Simulation summary

According to r2SCAN+U+rVV10, TiNbV$_{2}$O$_{9}$Cl [P4/n] has a unit cell volume of 391.7 Å³ and a number of formula units Z of 2. According to PBE+U, EuCoAl4 [Pmma] has a cell volume V of 219.8 Å³ and a number of formula units Z of 2. At the PBE level, Ba2TiNbO6 [P4/mmm] shows a unit-cell volume of 136.3 Å³ and a number of formula units Z of 1. At the AM05 level, ScAu [R$\bar{3}$m] shows a conventional cell volume (hexagonal axes, Z = 3) of 113.0 Å³.